When TlFe₂Cl₆ in C2 is calculated with r2SCAN+U+rVV10, the magnetic moment per atom is 0.00 μ_B/atom.
When wurtzite InSb(213̄0) surface in P6₃mc (top layer InSb, then InSb) is calculated with r2SCAN+rVV10, the direction-averaged surface stress (tensile positive) is 0.4 N/m.
When MnTi(PO₄)₂ in R3 is calculated with r2SCAN+U shifted to the HSE06 gap, the long-wavelength limit of the optical refractive index n_∞ is 1.82, the ε_∞ is 3.33, the optical constant n at 589 nm is 1.89, the birefringence in the long-wavelength limit is 0.023, the 589 nm birefringence is 0.022 and the direct-transition absorption onset at α = 1 × 10⁴ cm⁻¹ is 2.58 eV.
When EuRu₂Ge₂ in I4/mmm is calculated with r²SCAN, the CIE 1976 lightness is 72, the colour parameter a* is 0.00, the CIELAB yellow-blue coordinate b* is 2 and the C*_ab is 2.
When Cs₃InS₃ in C2/m is calculated with r2SCAN+rVV10, the ΔE_hull is 0.0 meV/atom, the cohesive energy per atom is 3.35 eV/atom and the mass density is 3.94 g/cc.
When Cmce Bi2TeO6(010) on Pnma GeSe(001) is calculated with r2SCAN+rVV10 with HSE06 band edges, the valence band offset E_v(Bi₂TeO₆) − E_v(GeSe) is -2.14 eV and the conduction band offset E_c(Bi₂TeO₆) − E_c(GeSe) is -0.51 eV.
We ran PBEsol on EuLiTeH in P4/nmm and found that its atomic volume is 19.4 A^3/atom.
We ran r²SCAN on Ag₄AuZn₃ in Pmm2 and found that its CIE 1976 lightness is 91, its colour parameter a* is -2, its CIELAB yellow-blue coordinate b* is 15 and its C*_ab is 15.